C$_{20}$H$_{12}$N$_6$O$_2$ (space group P2$_1$/c) was studied in r2SCAN+rVV10 shifted to the HSE06 gap, where its refractive index at long wavelengths equals 1.94, its electronic permittivity equals 3.75, its refractive index at 589 nm equals 2.08, its birefringence at long wavelengths equals 0.422, its birefringence at 589 nm equals 0.552 and its Abbe number equals 6.6. CsLi2CeCl6 (space group R-3) was studied in r2SCAN+U shifted to the HSE06 gap, where its refractive index at long wavelengths equals 1.53, its electronic permittivity equals 2.33, its refractive index at 589 nm equals 1.54, its birefringence at long wavelengths equals 0.013, its birefringence at 589 nm equals 0.014 and its Abbe number equals 62. KBe$_2$ScCl$_8$ (space group R-3) was studied in r2SCAN+rVV10 shifted to the HSE06 gap, where its refractive index at long wavelengths equals 1.77, its electronic permittivity equals 3.12, its refractive index at 589 nm equals 1.80, its birefringence at long wavelengths equals 0.009, its birefringence at 589 nm equals 0.012 and its Abbe number equals 34. Within r2SCAN+rVV10 shifted to the HSE06 gap, InNpCl5 (space group C2/c) is found to have a refractive index at long wavelengths of 1.96, an electronic permittivity of 3.85, a refractive index at 589 nm of 2.05, a birefringence at long wavelengths of 0.116, a birefringence at 589 nm of 0.154 and an onset of direct absorption at 1 per μm of 2.60 eV. Within r2SCAN shifted to the HSE06 gap, Fr$_2$AgBiF$_6$ (space group Fm-3m) is found to have a refractive index at long wavelengths of 1.69, an electronic permittivity of 2.85, a refractive index at 589 nm of 1.71, a Abbe number of 37, an onset of direct absorption at 1 per μm of 5.22 eV and a calculated onset above band gap of 0.85 eV. Within r2SCAN shifted to the HSE06 gap, SrIrF$_6$ (space group R-3) is found to have a refractive index at long wavelengths of 1.57, an electronic permittivity of 2.46, a refractive index at 589 nm of 1.68, a birefringence at long wavelengths of 0.026, a birefringence at 589 nm of 0.128 and an onset of direct absorption at 1 per μm of 2.20 eV. Within r2SCAN+U+rVV10 shifted to the HSE06 gap, CaCo$_4$(TeO$_3$)$_4$Cl$_2$ (space group C2/c) is found to have a refractive index at long wavelengths of 2.01, an electronic permittivity of 4.02, a refractive index at 589 nm of 2.06, a birefringence at long wavelengths of 0.109, a birefringence at 589 nm of 0.124 and a Abbe number of 24. Within r2SCAN+rVV10 shifted to the HSE06 gap, C$_{12}$H$_{24}$CoN$_{18}$O$_{10}$ (space group P-1) is found to have a refractive index at long wavelengths of 1.69, an electronic permittivity of 2.86, a refractive index at 589 nm of 1.72, a birefringence at long wavelengths of 0.466, a birefringence at 589 nm of 0.507 and a Abbe number of 28. Within r2SCAN shifted to the HSE06 gap, Sr6AmO8 (space group Fm-3m) is found to have a refractive index at long wavelengths of 1.83, an electronic permittivity of 3.34, a refractive index at 589 nm of 1.88, an onset of direct absorption at 1 per μm of 2.70 eV and a calculated onset above band gap of 0.16 eV. Within r2SCAN+U shifted to the HSE06 gap, CsFe(SeO$_3$)(SeO$_4$) (space group R32) is found to have a refractive index at long wavelengths of 1.79, an electronic permittivity of 3.20, a refractive index at 589 nm of 1.84, a birefringence at long wavelengths of 0.115, a birefringence at 589 nm of 0.139 and a Abbe number of 21. Within r2SCAN+rVV10 shifted to the HSE06 gap, K2SrPaS4 (space group P2/m) is found to have a refractive index at long wavelengths of 2.04, an electronic permittivity of 4.16, a refractive index at 589 nm of 2.17, a birefringence at long wavelengths of 0.111, a birefringence at 589 nm of 0.219 and an onset of direct absorption at 1 per μm of 2.16 eV. Within r2SCAN+rVV10 shifted to the HSE06 gap, C14H12ClNO (space group Pc) is found to have a refractive index at long wavelengths of 1.90, an electronic permittivity of 3.59, a refractive index at 589 nm of 2.00, a birefringence at long wavelengths of 0.600, a birefringence at 589 nm of 0.773 and a Abbe number of 9.2. Within r2SCAN shifted to the HSE06 gap, CsPu(AsO4)2 (space group P-3) is found to have a refractive index at long wavelengths of 1.82, an electronic permittivity of 3.31, a refractive index at 589 nm of 1.89, a birefringence at long wavelengths of 0.075, a birefringence at 589 nm of 0.089 and an onset of direct absorption at 1 per μm of 2.66 eV. Tl$_2$ZnSnS$_4$ (space group I-42m) was studied in r2SCAN+rVV10 shifted to the HSE06 gap, where its refractive index at long wavelengths equals 2.73, its electronic permittivity equals 7.46, its refractive index at 589 nm equals 3.02, its birefringence at long wavelengths equals 0.202, its birefringence at 589 nm equals 0.210 and its onset of direct absorption at 1 per μm equals 2.65 eV. Within r2SCAN+rVV10 shifted to the HSE06 gap, CsTl$_2$SrCl$_5$ (space group Immm) is found to have a refractive index at long wavelengths of 1.77, an electronic permittivity of 3.12, a refractive index at 589 nm of 1.81, a birefringence at long wavelengths of 0.057, a birefringence at 589 nm of 0.063 and a Abbe number of 28. CoTa$_3$(PO$_4$)$_6$ (space group P1) was studied in r2SCAN+U shifted to the HSE06 gap, where its refractive index at long wavelengths equals 1.74, its electronic permittivity equals 3.01, its refractive index at 589 nm equals 1.78, its birefringence at long wavelengths equals 0.029, its birefringence at 589 nm equals 0.039 and its Abbe number equals 23. Y$_2$MgCrO$_6$ (space group P-1) was studied in r2SCAN+U shifted to the HSE06 gap, where its refractive index at long wavelengths equals 2.11, its electronic permittivity equals 4.47, its refractive index at 589 nm equals 2.20, its birefringence at long wavelengths equals 0.155, its birefringence at 589 nm equals 0.229 and its onset of direct absorption at 1 per μm equals 2.67 eV. Rb2HgNpCl6 (space group R-3) was studied in r2SCAN+rVV10 shifted to the HSE06 gap, where its refractive index at long wavelengths equals 1.82, its electronic permittivity equals 3.32, its refractive index at 589 nm equals 2.02, its birefringence at long wavelengths equals 0.027, its birefringence at 589 nm equals 0.090 and its onset of direct absorption at 1 per μm equals 2.22 eV. α-trisodium hexahydroaluminate was studied in r2SCAN shifted to the HSE06 gap, where its refractive index at long wavelengths equals 1.73, its electronic permittivity equals 3.00, its refractive index at 589 nm equals 1.78, its birefringence at long wavelengths equals 0.003, its birefringence at 589 nm equals 0.003 and its Abbe number equals 24. Rb$_2$Pb(CO$_3$)$_2$ (space group R-3m) was studied in r2SCAN shifted to the HSE06 gap + SOC, where its refractive index at long wavelengths equals 1.74, its electronic permittivity equals 3.01, its refractive index at 589 nm equals 1.77, its birefringence at long wavelengths equals 0.157, its birefringence at 589 nm equals 0.175 and its Abbe number equals 30. Within r2SCAN shifted to the HSE06 gap, K3Sc2InO6 (space group C2/m) is found to have a refractive index at long wavelengths of 1.86, an electronic permittivity of 3.47, a refractive index at 589 nm of 1.90, a birefringence at long wavelengths of 0.084, a birefringence at 589 nm of 0.093 and a Abbe number of 37. Rb5Te3 (space group I4/m) was studied in r2SCAN+rVV10 shifted to the HSE06 gap, where its refractive index at long wavelengths equals 2.05, its electronic permittivity equals 4.22, its refractive index at 589 nm equals 2.18, its birefringence at long wavelengths equals 0.189, its birefringence at 589 nm equals 0.268 and its onset of direct absorption at 1 per μm equals 3.11 eV. Within r2SCAN+rVV10 shifted to the HSE06 gap, KFePuS3 (space group P21/m) is found to have a refractive index at long wavelengths of 2.47, an electronic permittivity of 6.08, a refractive index at 589 nm of 3.23, a birefringence at long wavelengths of 0.701, a birefringence at 589 nm of 1.789 and an onset of direct absorption at 1 per μm of 1.86 eV. C$_{26}$H$_{38}$CuN$_4$O$_8$ (space group P1) was studied in r2SCAN+rVV10 shifted to the HSE06 gap, where its refractive index at long wavelengths equals 1.58, its electronic permittivity equals 2.50, its refractive index at 589 nm equals 1.60, its birefringence at long wavelengths equals 0.049, its birefringence at 589 nm equals 0.051 and its Abbe number equals 54.